{"compound": "TiCo3Al2", "space_group": "P-3m1", "method": "EAM (force field)", "elastic stiffness constant C11 [GPa]": 179.4, "elastic stiffness constant C12 [GPa]": 96.16, "elastic stiffness constant C13 [GPa]": 71.03, "elastic stiffness constant C33 [GPa]": 212.8, "elastic stiffness constant C44 [GPa]": 17.02}
{"compound": "YC2", "space_group": "P6/mmm", "method": "PET-OMat-S (machine-learned potential)", "elastic stiffness constant C11 [GPa]": 84.31, "elastic stiffness constant C12 [GPa]": 270.3, "elastic stiffness constant C13 [GPa]": 147.2, "elastic stiffness constant C33 [GPa]": 297.8, "elastic stiffness constant C44 [GPa]": 167.2}
{"compound": "Au3Pb", "space_group": "Pm-3m", "method": "PET-OMAD-S (machine-learned potential)", "elastic stiffness constant C11 [GPa]": 100.3, "elastic stiffness constant C12 [GPa]": 106.3, "elastic stiffness constant C44 [GPa]": -7.45}
{"compound": "TiPd2", "space_group": "I4/mmm", "method": "PBEsol", "remark": "doubtful: the cell is unstable against strain in DFT", "elastic stiffness constant C11 [GPa]": 183.9, "elastic stiffness constant C12 [GPa]": 223.9, "elastic stiffness constant C13 [GPa]": 150.0, "elastic stiffness constant C33 [GPa]": 257.1, "elastic stiffness constant C44 [GPa]": 78.42}
{"compound": "CoPtAsI", "space_group": "P3m1", "method": "SevenNet-0 (machine-learned potential)", "elastic stiffness constant C11 [GPa]": 124.7, "elastic stiffness constant C12 [GPa]": 110.6, "elastic stiffness constant C13 [GPa]": 110.9, "elastic stiffness constant C33 [GPa]": 194.1, "elastic stiffness constant C44 [GPa]": -35.84}
{"compound": "TaSiGe2", "space_group": "R-3m", "method": "PET-MAD-S 1.6 (machine-learned potential)", "remark": "doubtful: it relaxed to a cell whose proportions differ from the given one's by over 8%", "elastic stiffness constant C11 [GPa]": 123.3, "elastic stiffness constant C12 [GPa]": 127.2, "elastic stiffness constant C13 [GPa]": 105.7, "elastic stiffness constant C33 [GPa]": 238.3, "elastic stiffness constant C44 [GPa]": 77.32}
{"compound": "SrAg3AuSb2", "space_group": "R3m", "method": "MACE-MPA-0 (machine-learned potential)", "elastic stiffness constant C11 [GPa]": 80.53, "elastic stiffness constant C12 [GPa]": 52.19, "elastic stiffness constant C13 [GPa]": 27.36, "elastic stiffness constant C33 [GPa]": 73.63, "elastic stiffness constant C44 [GPa]": 3.37}
{"compound": "AlGa2", "space_group": "Fm-3m", "method": "r²SCAN", "elastic stiffness constant C11 [GPa]": 65.62, "elastic stiffness constant C12 [GPa]": 58.33, "elastic stiffness constant C44 [GPa]": -0.75, "unscreened plasma energy averaged over polarisation directions [eV]": 9.358, "directionally averaged resistivity–mean free path product [10⁻¹⁶ Ω m²]": 8.004}
{"compound": "Heusler TiPd2Sn", "method": "PBEsol", "remark": "doubtful: the cell is unstable against strain in DFT", "elastic stiffness constant C11 [GPa]": 151.9, "elastic stiffness constant C12 [GPa]": 175.8, "elastic stiffness constant C44 [GPa]": 74.04}
{"compound": "alpha-PbO", "space_group": "P4/nmm", "method": "rev-vdW-DF2", "elastic stiffness constant C11 [GPa]": 64.99, "elastic stiffness constant C12 [GPa]": 64.88, "elastic stiffness constant C13 [GPa]": 15.40, "elastic stiffness constant C33 [GPa]": 19.15, "elastic stiffness constant C44 [GPa]": 16.75}
{"compound": "TaCoAl4", "space_group": "R-3m", "method": "PET-OMat-S (machine-learned potential)", "elastic stiffness constant C11 [GPa]": 77.36, "elastic stiffness constant C12 [GPa]": 110.9, "elastic stiffness constant C13 [GPa]": 110.1, "elastic stiffness constant C33 [GPa]": 165.1, "elastic stiffness constant C44 [GPa]": 102.5}
{"compound": "HfF2", "space_group": "I4/mmm", "method": "PBEsol", "remark": "doubtful: the cell is unstable against strain in DFT", "elastic stiffness constant C11 [GPa]": 285.3, "elastic stiffness constant C12 [GPa]": 76.40, "elastic stiffness constant C13 [GPa]": 83.24, "elastic stiffness constant C33 [GPa]": 217.2, "elastic stiffness constant C44 [GPa]": -215.2}
{"compound": "HfRuTi2N4", "space_group": "P4mm", "method": "SevenNet-0 (machine-learned potential)", "remark": "doubtful: it relaxed to a cell whose proportions differ from the given one's by over 8%", "elastic stiffness constant C11 [GPa]": 403.8, "elastic stiffness constant C12 [GPa]": 220.5, "elastic stiffness constant C13 [GPa]": 171.1, "elastic stiffness constant C33 [GPa]": 254.1, "elastic stiffness constant C44 [GPa]": -0.20}
{"compound": "ordered InP0.5As0.25Sb0.25", "space_group": "R3m", "method": "PBEsol", "remark": "doubtful: the cell is unstable against strain in DFT", "elastic stiffness constant C11 [GPa]": 67.08, "elastic stiffness constant C12 [GPa]": 66.39, "elastic stiffness constant C13 [GPa]": 32.23, "elastic stiffness constant C33 [GPa]": 103.8, "elastic stiffness constant C44 [GPa]": 22.77}
{"compound": "HfPt2Sn", "space_group": "Fm-3m", "method": "MACE-MPA-0 (machine-learned potential)", "elastic stiffness constant C11 [GPa]": 169.5, "elastic stiffness constant C12 [GPa]": 160.6, "elastic stiffness constant C44 [GPa]": -4.68}
{"compound": "Nb2B", "space_group": "P-3m1", "method": "SevenNet-0 (machine-learned potential)", "elastic stiffness constant C11 [GPa]": 211.4, "elastic stiffness constant C12 [GPa]": 133.9, "elastic stiffness constant C13 [GPa]": 108.7, "elastic stiffness constant C33 [GPa]": 155.8, "elastic stiffness constant C44 [GPa]": -8.54}